First-principles data

1. tetragonal Pd2GdO4 [I41/a, tetragonal]: DFT-r2SCAN modulus of the oxygen nuclear quadrupole coupling e²Qq/h 6.01 MHz, O NQR frequency ν_NQR (highest line) 1.71 MHz
2. rhombohedral Fe3CrMo2 [R-3m, rhombohedral]: DFT-r2SCAN modulus of the chromium nuclear quadrupole coupling e²Qq/h 3.00 MHz, Cr NQR frequency ν_NQR (highest line) 1.50 MHz, V_zz(Fe) -3.84 ×10²¹ V/m², η_Q(Fe) 0.09
3. tetragonal Ga2ZnTi3 [P4/mmm, tetragonal]: DFT-r2SCAN modulus of the gallium nuclear quadrupole coupling e²Qq/h 36.8 MHz, Ga NQR frequency ν_NQR (highest line) 18.4 MHz
4. rhombohedral ZrCoF6 [R-3m, rhombohedral]: r2SCAN+U modulus of the zirconium nuclear quadrupole coupling e²Qq/h 0.668 MHz, Zr NQR frequency ν_NQR (highest line) 0.200 MHz, V_zz(F) 7.33 ×10²¹ V/m², η_Q(F) 0.08
5. tetragonal ordered Mg0.5Zn0.5Po [I-42d, tetragonal]: r2SCAN+rVV10 modulus of the zinc nuclear quadrupole coupling e²Qq/h 0.616 MHz, Zn NQR frequency ν_NQR (highest line) 0.185 MHz, V_zz(Po) -23.4 ×10²¹ V/m², η_Q(Po) 0.96
6. rhombohedral AuBiO2 [R-3m, rhombohedral]: DFT-r2SCAN modulus of the oxygen nuclear quadrupole coupling e²Qq/h 3.68 MHz, O NQR frequency ν_NQR (highest line) 1.10 MHz
7. ScBe3As3 [R-3]: DFT-r2SCAN modulus of the beryllium nuclear quadrupole coupling e²Qq/h 0.163 MHz, Be NQR frequency ν_NQR (highest line) 0.082 MHz, V_zz(As) -2.35 ×10²¹ V/m², η_Q(As) 0.37, modulus of the arsenic nuclear quadrupole coupling e²Qq/h 17.7 MHz, As NQR frequency ν_NQR (highest line) 9.02 MHz
8. ScTi2Pt2In3 [Amm2]: DFT-r2SCAN modulus of the titanium nuclear quadrupole coupling e²Qq/h 18.2 MHz, Ti NQR frequency ν_NQR (highest line) 3.87 MHz
9. tetragonal InAgCoLa2 [P4/mmm, tetragonal]: DFT-r2SCAN modulus of the indium nuclear quadrupole coupling e²Qq/h 680 MHz, In NQR frequency ν_NQR (highest line) 113 MHz
10. tetragonal Pt2BiO4 [I41/a, tetragonal]: DFT-r2SCAN modulus of the oxygen nuclear quadrupole coupling e²Qq/h 4.18 MHz, O NQR frequency ν_NQR (highest line) 1.15 MHz
11. orthorhombic TiAl2Br8 [Pnnm, orthorhombic]: r2SCAN+U+rVV10 modulus of the titanium nuclear quadrupole coupling e²Qq/h 31.5 MHz, Ti NQR frequency ν_NQR (highest line) 6.55 MHz
12. CsLaZnTe3 [Cmcm]: r2SCAN+rVV10 modulus of the lanthanum nuclear quadrupole coupling e²Qq/h 17.3 MHz, La NQR frequency ν_NQR (highest line) 3.70 MHz, V_zz(Zn) -3.46 ×10²¹ V/m², η_Q(Zn) 0.32, modulus of the zinc nuclear quadrupole coupling e²Qq/h 10.2 MHz, Zn NQR frequency ν_NQR (highest line) 3.00 MHz
13. Ca2Ag3Ge2 [C2/m]: DFT-r2SCAN modulus of the germanium nuclear quadrupole coupling e²Qq/h 42.3 MHz, Ge NQR frequency ν_NQR (highest line) 6.50 MHz
14. orthorhombic ordered Rb0.25K0.5Li0.25Pb [Cmcm, orthorhombic]: DFT-r2SCAN modulus of the potassium nuclear quadrupole coupling e²Qq/h 1.37 MHz, K NQR frequency ν_NQR (highest line) 0.726 MHz, V_zz(Li) -0.14 ×10²¹ V/m², η_Q(Li) 0.03, modulus of the lithium nuclear quadrupole coupling e²Qq/h 0.135 MHz, Li NQR frequency ν_NQR (highest line) 0.068 MHz
15. rhombohedral BiTi2S [R3m, rhombohedral]: DFT-r2SCAN modulus of the sulfur nuclear quadrupole coupling e²Qq/h 2.07 MHz, S NQR frequency ν_NQR (highest line) 1.04 MHz
16. triclinic C8H18BrNO2SZn [P-1, triclinic]: r2SCAN+rVV10 modulus of the zinc nuclear quadrupole coupling e²Qq/h 24.1 MHz, Zn NQR frequency ν_NQR (highest line) 6.92 MHz, V_zz(S) -21.0 ×10²¹ V/m², η_Q(S) 0.44, modulus of the sulfur nuclear quadrupole coupling e²Qq/h 35.3 MHz, S NQR frequency ν_NQR (highest line) 18.2 MHz
17. K2LiMnBr5 [Cmc21]: r2SCAN+U+rVV10 modulus of the manganese nuclear quadrupole coupling e²Qq/h 6.35 MHz, Mn NQR frequency ν_NQR (highest line) 1.75 MHz
18. triclinic C15H18ClNO [P-1, triclinic]: r2SCAN+rVV10 modulus of the nitrogen nuclear quadrupole coupling e²Qq/h 6.76 MHz, N NQR frequency ν_NQR (highest line) 6.21 MHz, V_zz(Cl) 34.1 ×10²¹ V/m², η_Q(Cl) 0.15, modulus of the chlorine nuclear quadrupole coupling e²Qq/h 67.3 MHz, Cl NQR frequency ν_NQR (highest line) 33.8 MHz
19. rhombohedral Ti2MnGeO6 [R3, rhombohedral]: r2SCAN+U modulus of the germanium nuclear quadrupole coupling e²Qq/h 14.7 MHz, Ge NQR frequency ν_NQR (highest line) 2.45 MHz
20. orthorhombic PdNaCsAs2 [Cmcm, orthorhombic]: r2SCAN+rVV10 modulus of the sodium nuclear quadrupole coupling e²Qq/h 1.21 MHz, Na NQR frequency ν_NQR (highest line) 0.696 MHz, V_zz(As) 14.0 ×10²¹ V/m², η_Q(As) 0.23, modulus of the arsenic nuclear quadrupole coupling e²Qq/h 105 MHz, As NQR frequency ν_NQR (highest line) 53.0 MHz
21. Sr3Mg2Au4Ga2 [P-3m1]: DFT-r2SCAN modulus of the gallium nuclear quadrupole coupling e²Qq/h 47.5 MHz, Ga NQR frequency ν_NQR (highest line) 23.8 MHz
22. orthorhombic Nb2TiSi6 [C222, orthorhombic]: DFT-r2SCAN modulus of the niobium nuclear quadrupole coupling e²Qq/h 14.6 MHz, Nb NQR frequency ν_NQR (highest line) 2.36 MHz
23. NbRuTe2 [P21/c]: r2SCAN+rVV10 modulus of the niobium nuclear quadrupole coupling e²Qq/h 96.2 MHz, Nb NQR frequency ν_NQR (highest line) 15.6 MHz
24. NbMnGe [Pnma]: DFT-r2SCAN modulus of the manganese nuclear quadrupole coupling e²Qq/h 14.3 MHz, Mn NQR frequency ν_NQR (highest line) 4.16 MHz, V_zz(Ge) -1.20 ×10²¹ V/m², η_Q(Ge) 0.17, modulus of the germanium nuclear quadrupole coupling e²Qq/h 5.67 MHz, Ge NQR frequency ν_NQR (highest line) 0.943 MHz